{"compound": "LaPtAlSi2", "space_group": "I4mm, no. 107", "method": "DFT (r2SCAN)", "La 5d orbital occupancy per atom": 2.2, "mean energy of the filled lanthanum 5d states measured from the Fermi level [eV]": -3.12, "La 4f orbital occupancy per atom": 0.2, "mean energy of the filled lanthanum 4f states measured from the Fermi level [eV]": -1.87, "Pt 5d orbital occupancy per atom": 8.9, "mean energy of the filled platinum 5d states measured from the Fermi level [eV]": -4.65}
{"compound": "KLi2RhF6", "space_group": "C2/c", "method": "DFT (r2SCAN)", "K 3p orbital occupancy per atom": 6.0, "occupied K 3p band center relative to the valence band maximum [eV]": -12.21, "Rh 4d orbital occupancy per atom": 7.1, "occupied Rh 4d band center relative to the valence band maximum [eV]": -1.75, "F 2p orbital occupancy per atom": 5.7, "occupied F 2p band center relative to the valence band maximum [eV]": -4.15}
{"compound": "Co2HfNb4Se12", "space_group": "C2/m, no. 12", "method": "r²SCAN+rVV10", "Co 3d orbital occupancy per atom": 7.8, "mean energy of the filled cobalt 3d states measured from the Fermi level [eV]": -1.91, "Hf 5d orbital occupancy per atom": 2.8, "Nb 4d orbital occupancy per atom": 4.1, "Se 4p orbital occupancy per atom": 4.3, "mean energy of the filled selenium 4p states measured from the Fermi level [eV]": -3.28}
{"compound": "VFe3As4", "space_group": "Pm, no. 6", "method": "DFT (r2SCAN)", "As 4p orbital occupancy per atom": 3.7, "mean energy of the filled arsenic 4p states measured from the Fermi level [eV]": -4.20}
{"compound": "Rh2ZnB", "space_group": "R3m, no. 160", "method": "DFT (r2SCAN)", "Rh 4d orbital occupancy per atom": 8.4, "mean energy of the filled rhodium 4d states measured from the Fermi level [eV]": -2.91, "Zn 3d orbital occupancy per atom": 10, "mean energy of the filled zinc 3d states measured from the Fermi level [eV]": -7.16, "B 2p orbital occupancy per atom": 2.2, "mean energy of the filled boron 2p states measured from the Fermi level [eV]": -4.93}
{"compound": "TeSe2", "space_group": "P21, no. 4", "method": "r²SCAN+rVV10", "Te 5s orbital occupancy per atom": 1.9, "occupied Te 5s band center relative to the valence band maximum [eV]": -11.01, "Te 5p orbital occupancy per atom": 3.8, "occupied Te 5p band center relative to the valence band maximum [eV]": -3.00, "Se 4p orbital occupancy per atom": 4.2, "occupied Se 4p band center relative to the valence band maximum [eV]": -3.35}
{"compound": "Ti2ZnGe3", "space_group": "Amm2, no. 38", "method": "DFT (r2SCAN)", "Ti 3d orbital occupancy per atom": 3.1, "mean energy of the filled titanium 3d states measured from the Fermi level [eV]": -1.81, "Zn 3d orbital occupancy per atom": 9.9, "mean energy of the filled zinc 3d states measured from the Fermi level [eV]": -7.44, "Ge 4s orbital occupancy per atom": 1.5, "mean energy of the filled germanium 4s states measured from the Fermi level [eV]": -8.73}
{"compound": "NiIrGa", "space_group": "C2/m, no. 12", "method": "DFT (r2SCAN)", "Ni 3d orbital occupancy per atom": 8.8, "mean energy of the filled nickel 3d states measured from the Fermi level [eV]": -1.94, "Ir 5d orbital occupancy per atom": 8.1, "mean energy of the filled iridium 5d states measured from the Fermi level [eV]": -3.03, "Ga 4s orbital occupancy per atom": 1.1, "mean energy of the filled gallium 4s states measured from the Fermi level [eV]": -7.80}
{"compound": "YSc4Rh2", "space_group": "P21/m, no. 11", "method": "DFT (r2SCAN)", "Y 4d orbital occupancy per atom": 2.0, "mean energy of the filled yttrium 4d states measured from the Fermi level [eV]": -1.87, "Sc 3d orbital occupancy per atom": 1.8, "mean energy of the filled scandium 3d states measured from the Fermi level [eV]": -1.73, "Rh 4d orbital occupancy per atom": 8.4, "mean energy of the filled rhodium 4d states measured from the Fermi level [eV]": -2.93}
{"compound": "LaRh2Ge2", "space_group": "P4/nmm, no. 129", "method": "DFT (r2SCAN)", "Ge 4s orbital occupancy per atom": 1.4, "mean energy of the filled germanium 4s states measured from the Fermi level [eV]": -9.10, "Ge 4p orbital occupancy per atom": 2.7, "mean energy of the filled germanium 4p states measured from the Fermi level [eV]": -3.41}
{"compound": "Pt4GaGe", "space_group": "P4/mmm, no. 123", "method": "DFT (r2SCAN)", "Ge 4s orbital occupancy per atom": 1.4, "mean energy of the filled germanium 4s states measured from the Fermi level [eV]": -10.37, "Ge 4p orbital occupancy per atom": 2.8, "mean energy of the filled germanium 4p states measured from the Fermi level [eV]": -5.45}
{"compound": "Ti5N3H2", "space_group": "R-3m, no. 166", "method": "DFT (r2SCAN)", "Ti 3d orbital occupancy per atom": 2.7, "mean energy of the filled titanium 3d states measured from the Fermi level [eV]": -2.77, "N 2p orbital occupancy per atom": 4.2, "mean energy of the filled nitrogen 2p states measured from the Fermi level [eV]": -5.50, "H 1s orbital occupancy per atom": 1.2, "mean energy of the filled hydrogen 1s states measured from the Fermi level [eV]": -6.58}
{"compound": "Cs2Pd3S4", "space_group": "Fmmm, no. 69", "method": "r²SCAN+rVV10", "Cs 5p orbital occupancy per atom": 6.0, "occupied Cs 5p band center relative to the valence band maximum [eV]": -8.43, "Pd 4d orbital occupancy per atom": 8.9, "occupied Pd 4d band center relative to the valence band maximum [eV]": -2.50, "S 3p orbital occupancy per atom": 4.7, "occupied S 3p band center relative to the valence band maximum [eV]": -2.92}
{"compound": "La2PdPt3P4", "space_group": "P-4m2, no. 115", "method": "DFT (r2SCAN)", "La 5d orbital occupancy per atom": 2.2, "mean energy of the filled lanthanum 5d states measured from the Fermi level [eV]": -3.37, "La 4f orbital occupancy per atom": 0.2, "mean energy of the filled lanthanum 4f states measured from the Fermi level [eV]": -2.25, "Pd 4d orbital occupancy per atom": 9.2, "mean energy of the filled palladium 4d states measured from the Fermi level [eV]": -3.45}
{"compound": "Y8Pt3PTe4", "space_group": "R-3m, no. 166", "method": "r²SCAN+rVV10", "Y 4d orbital occupancy per atom": 2.0, "mean energy of the filled yttrium 4d states measured from the Fermi level [eV]": -2.95, "Pt 5d orbital occupancy per atom": 9.0, "mean energy of the filled platinum 5d states measured from the Fermi level [eV]": -3.74, "P 3p orbital occupancy per atom": 4.1, "mean energy of the filled phosphorus 3p states measured from the Fermi level [eV]": -3.02}
{"compound": "PdPtZn3Sn2", "space_group": "P63/mmc, no. 194", "method": "DFT (r2SCAN)", "Pd 4d orbital occupancy per atom": 9.3, "mean energy of the filled palladium 4d states measured from the Fermi level [eV]": -3.78, "Pt 5d orbital occupancy per atom": 9.3, "mean energy of the filled platinum 5d states measured from the Fermi level [eV]": -3.88, "Zn 3d orbital occupancy per atom": 10, "mean energy of the filled zinc 3d states measured from the Fermi level [eV]": -7.66}
{"compound": "Mg3InSn", "space_group": "P21/m, no. 11", "method": "DFT (r2SCAN)", "In 5s orbital occupancy per atom": 1.6, "mean energy of the filled indium 5s states measured from the Fermi level [eV]": -5.49, "In 5p orbital occupancy per atom": 3.1, "mean energy of the filled indium 5p states measured from the Fermi level [eV]": -2.73, "Sn 5s orbital occupancy per atom": 1.8, "mean energy of the filled tin 5s states measured from the Fermi level [eV]": -7.08}
{"compound": "KScF4", "space_group": "C2/m, no. 12", "method": "DFT (r2SCAN)", "K 3p orbital occupancy per atom": 6.0, "occupied K 3p band center relative to the valence band maximum [eV]": -9.03, "Sc 3d orbital occupancy per atom": 1.0, "occupied Sc 3d band center relative to the valence band maximum [eV]": -1.96, "F 2p orbital occupancy per atom": 5.6, "occupied F 2p band center relative to the valence band maximum [eV]": -1.13}
{"compound": "Ca4Pd2Ag5", "space_group": "P2/m", "method": "DFT (r2SCAN)", "Pd 4d orbital occupancy per atom": 9.7, "mean energy of the filled palladium 4d states measured from the Fermi level [eV]": -2.84, "Ag 4d orbital occupancy per atom": 9.9, "mean energy of the filled silver 4d states measured from the Fermi level [eV]": -4.94}
{"compound": "PdIn5", "space_group": "Pmma", "method": "DFT (r2SCAN)", "Pd 4d orbital occupancy per atom": 9.3, "mean energy of the filled palladium 4d states measured from the Fermi level [eV]": -3.69, "In 5s orbital occupancy per atom": 1.2, "mean energy of the filled indium 5s states measured from the Fermi level [eV]": -5.17, "In 5p orbital occupancy per atom": 1.8, "mean energy of the filled indium 5p states measured from the Fermi level [eV]": -3.58}
{"compound": "Y3Co2Ga9", "space_group": "Immm, no. 71", "method": "DFT (r2SCAN)", "Ga 4p orbital occupancy per atom": 2.2, "mean energy of the filled gallium 4p states measured from the Fermi level [eV]": -3.63}
{"compound": "Tl3Y3TiS8", "space_group": "R-3m, no. 166", "method": "r²SCAN+rVV10", "S 3p orbital occupancy per atom": 4.7, "occupied S 3p band center relative to the valence band maximum [eV]": -2.69}
{"compound": "La2Ir3Ge5", "space_group": "Ibam, no. 72", "method": "DFT (r2SCAN)", "La 5d orbital occupancy per atom": 2.2, "mean energy of the filled lanthanum 5d states measured from the Fermi level [eV]": -2.96, "La 4f orbital occupancy per atom": 0.2, "mean energy of the filled lanthanum 4f states measured from the Fermi level [eV]": -2.04, "Ir 5d orbital occupancy per atom": 8.0, "mean energy of the filled iridium 5d states measured from the Fermi level [eV]": -3.08}
{"compound": "antiperovskite La3InO", "method": "r²SCAN+rVV10", "La 5d orbital occupancy per atom": 2.0, "mean energy of the filled lanthanum 5d states measured from the Fermi level [eV]": -1.86, "La 4f orbital occupancy per atom": 0.1, "mean energy of the filled lanthanum 4f states measured from the Fermi level [eV]": -2.29, "In 5s orbital occupancy per atom": 1.2, "mean energy of the filled indium 5s states measured from the Fermi level [eV]": -5.41}
{"compound": "Ni2ZrGa", "space_group": "P63/mmc, no. 194", "method": "DFT (r2SCAN)", "Ga 4p orbital occupancy per atom": 2.6, "mean energy of the filled gallium 4p states measured from the Fermi level [eV]": -3.09}
{"compound": "ordered Cs0.5K0.5ReO4", "space_group": "R-3m, no. 166", "method": "DFT (r2SCAN)", "Cs 5p orbital occupancy per atom": 6.0, "occupied Cs 5p band center relative to the valence band maximum [eV]": -4.97, "K 3p orbital occupancy per atom": 6.0, "occupied K 3p band center relative to the valence band maximum [eV]": -10.22, "Re 5d orbital occupancy per atom": 3.9, "occupied Re 5d band center relative to the valence band maximum [eV]": -3.73}
{"compound": "Am4Ti4O9S4", "space_group": "Cm, no. 8", "method": "DFT (r2SCAN)", "O 2p orbital occupancy per atom": 4.8, "mean energy of the filled oxygen 2p states measured from the Fermi level [eV]": -4.97, "S 3p orbital occupancy per atom": 4.6, "mean energy of the filled sulfur 3p states measured from the Fermi level [eV]": -3.55}
{"compound": "CuZn3", "space_group": "P63/mmc, no. 194", "method": "DFT (r2SCAN)", "Cu 3d orbital occupancy per atom": 9.8, "mean energy of the filled copper 3d states measured from the Fermi level [eV]": -3.51, "Zn 3d orbital occupancy per atom": 10, "mean energy of the filled zinc 3d states measured from the Fermi level [eV]": -7.92}
{"compound": "TmPtAs", "space_group": "P63/mmc", "method": "DFT (r2SCAN)", "Tm 5d orbital occupancy per atom": 2.1, "mean energy of the filled thulium 5d states measured from the Fermi level [eV]": -3.38, "Pt 5d orbital occupancy per atom": 8.9, "mean energy of the filled platinum 5d states measured from the Fermi level [eV]": -3.82, "As 4s orbital occupancy per atom": 1.5, "mean energy of the filled arsenic 4s states measured from the Fermi level [eV]": -12.09}
{"compound": "La2Pt3AuSi4", "space_group": "P-4m2", "method": "DFT (r2SCAN)", "Au 5d orbital occupancy per atom": 9.5, "mean energy of the filled gold 5d states measured from the Fermi level [eV]": -5.50, "Si 3p orbital occupancy per atom": 2.9, "mean energy of the filled silicon 3p states measured from the Fermi level [eV]": -3.81}
{"compound": "Au3In2Ga", "space_group": "C2/c, no. 15", "method": "DFT (r2SCAN)", "Ga 4s orbital occupancy per atom": 1.5, "mean energy of the filled gallium 4s states measured from the Fermi level [eV]": -6.19, "Ga 4p orbital occupancy per atom": 2.1, "mean energy of the filled gallium 4p states measured from the Fermi level [eV]": -4.00}
{"compound": "C36H42Cr", "space_group": "C2, no. 5", "method": "r²SCAN+rVV10", "Cr 3d orbital occupancy per atom": 4.8, "occupied Cr 3d band center relative to the valence band maximum [eV]": -1.35, "C 2p orbital occupancy per atom": 3.1, "occupied C 2p band center relative to the valence band maximum [eV]": -5.97, "H 1s orbital occupancy per atom": 0.7, "occupied H 1s band center relative to the valence band maximum [eV]": -6.39}